formula, symmetry, theory, result
PdSbO4, I41md, DFT (r2SCAN), density of states at the Fermi energy including spin-orbit interaction 0.12 per eV per atom
monoclinic Mo5W5V2, C2/m, DFT (r2SCAN), density of states at the Fermi energy including spin-orbit interaction 0.44 per eV per atom
rhombohedral GaAu2Ge, R3m, DFT (r2SCAN), density of states at the Fermi energy including spin-orbit interaction 0.38 per eV per atom
PtAlCrO6, P42nm, DFT (r2SCAN), density of states at the Fermi energy including spin-orbit interaction 0.10 per eV per atom; atomisation energy per atom including spin-orbit effects 5.11 eV per atom
tetragonal SnRu2LaP, P4/nmm, DFT (r2SCAN), density of states at the Fermi energy including spin-orbit interaction 0.70 per eV per atom
monoclinic Al4PdIr, C2/m, DFT (r2SCAN), density of states at the Fermi energy including spin-orbit interaction 0.19 per eV per atom
orthorhombic Sn3Ni2Sc2, Cmcm, DFT (r2SCAN), density of states at the Fermi energy including spin-orbit interaction 0.51 per eV per atom
tetragonal BiPd5Mg2, I4/mmm, DFT (r2SCAN), density of states at the Fermi energy including spin-orbit interaction 0.34 per eV per atom
rhombohedral In2FePbO6, R3, r2SCAN+U, density of states at the Fermi energy including spin-orbit interaction 0.14 per eV per atom
orthorhombic ZrPaPb2O8, Cmmm, DFT (r2SCAN), density of states at the Fermi energy including spin-orbit interaction 0.18 per eV per atom
orthorhombic AgIr2La2, Immm, DFT (r2SCAN), density of states at the Fermi energy including spin-orbit interaction 0.64 per eV per atom
hexagonal Sc2Y3Sb3, P63/mcm, r2SCAN+rVV10, density of states at the Fermi energy including spin-orbit interaction 0.59 per eV per atom
hexagonal Mo13UP9, P-6m2, DFT (r2SCAN), density of states at the Fermi energy including spin-orbit interaction 0.46 per eV per atom
tetragonal InPtSb, P4/nmm, DFT (r2SCAN), density of states at the Fermi energy including spin-orbit interaction 0.42 per eV per atom
cubic IrCr4W, F-43m, DFT (r2SCAN), density of states at the Fermi energy including spin-orbit interaction 0.98 per eV per atom; atomisation energy per atom including spin-orbit effects 4.50 eV per atom
TaSiSb, P4/nmm, DFT (r2SCAN), density of states at the Fermi energy including spin-orbit interaction 0.18 per eV per atom